Simulation summary

r2SCAN+rVV10 predicts that Cmcm TaB(010) on I41/amd ScPO4(110) has a shortest distance across of 2.08 Å and an interface dipole of 0.35 eV.
HSE06+SOC gives holes in In3SbS6 [P21/m] a Seebeck coefficient at 600 K (doping 1e+18 per cm³) of 703 μV/K, a Seebeck coefficient at 600 K (doping 1e+19 per cm³) of 505 μV/K, a Seebeck coefficient at 600 K (doping 1e+20 per cm³) of 308 μV/K and a Seebeck coefficient at 600 K (doping 1e+21 per cm³) of 125 μV/K.
As measured, GaCl3 (triclinic, P-1) at ambient pressure has a density of 2.47 g/cm³. r2SCAN+D3(BJ) gives GaCl3 [P-1] (at 8 gigapascals) a density of 3.707 g/cm³, a mean distance to the nearest neighbour of 2.142 Å, a shortest distance from Ga to its first shell of neighbours of 2.096 Å, a longest distance from Ga to its first shell of neighbours of 2.464 Å and a change in volume of -30.79 %.
r2SCAN gives LiCa2C3H [P4/mbm] an electron Frohlich coupling of 2.72, an electron polaron binding of 137 meV, an electron polaron mass of 2.3 m_e, a hole Frohlich coupling of 1.47, a hole polaron binding of 73 meV and a hole polaron mass of 0.50 m_e.